Calculated properties

orthorhombic Mg2NiCuGa4 (Amm2) by r2SCAN => plasma frequency 5.67 eV, rms Fermi velocity 8.81 ×10⁵ m/s, resistivity times mean free path 14.3 ×10⁻¹⁶ Ω m², lowest plasma frequency 4.75 eV, highest plasma frequency 6.87 eV, resistivity times mean free path along best axis 10.3 ×10⁻¹⁶ Ω m²
rhombohedral Sb4TeS2 (R-3m) by Meep, on r2SCAN+D4 => wire-grid extinction ratio at 248 nm 20.4 dB, wire-grid transmittance at 248 nm 48 %
vertical CdI2/HfSe2 heterostructure of monolayers by r2SCAN+rVV10 with HSE06 band edges => electron barrier from the lower sheet into the upper 1.19 eV
W2Ni3Ir4 (C2/m) by r2SCAN => plasma frequency 3.70 eV, rms Fermi velocity 2.72 ×10⁵ m/s, resistivity times mean free path 11.1 ×10⁻¹⁶ Ω m², lowest plasma frequency 3.48 eV, highest plasma frequency 3.95 eV, resistivity times mean free path along best axis 10.2 ×10⁻¹⁶ Ω m²